DFT results

monoclinic Cd<sub>3</sub>Pb<sub>4</sub>S<sub>3</sub>Se<sub>4</sub> in Cm was studied in SevenNet-l3i5 (machine-learned potential), where its volume of the conventional unit cell (28 atoms) equals 738.3 Å³.

Within r2SCANh, hexagonal Cs<sub>3</sub>GdO<sub>6</sub>Sc<sub>2</sub> in P6<sub>3</sub>/mcm is found to have a volume of the conventional unit cell (Z = 2) of 407.3 Å³.

InAlBi2 in R-3m, no. 166 was studied in DFT (LDA), where its volume of the conventional unit cell (hexagonal axes) equals 328.2 Å³ and its number of formula units Z equals 3.

Within DFT-r2SCAN, trigonal MgNiSe<sub>2</sub> in P-3m1 is found to have a volume of the conventional unit cell of 74.24 Å³ and a number of formula units Z of 1.